Calculated properties

Task: estimate the r2SCAN result for NaLiSiF$_{6}$ (space group P312, No. 149) (for T = 300 K).
Answer: cubic forces at classical thermal displacements percent of harmonic 15, four phonon percent of heat carrying phonons scattering 16 and tunnelling percent of conductivity 12